monoclinic K2MnBr4Cl2 (#12) by r2SCAN+U+rVV10 -> electron density-of-states effective mass 4.2 mₑ, effective density of states for electrons at T = 300 K 2.2e+20 cm⁻³, energy offset of the next same-spin conduction band 0.29 eV, valence-band hole effective mass 1.2 mₑ, effective hole mass for density of states calculations 2.3 mₑ, VB effective density of states at 300 K 8.8e+19 cm⁻³
orthorhombic Na2SrAl4Si4O16 (#45) by DFT-r2SCAN -> electron density-of-states effective mass 0.48 mₑ, effective density of states for electrons at T = 300 K 8.4e+18 cm⁻³, ΔE to next CB 1.91 eV, valence-band hole effective mass 9.2 mₑ, effective hole mass for density of states calculations 7.2 mₑ, VB effective density of states at 300 K 4.8e+20 cm⁻³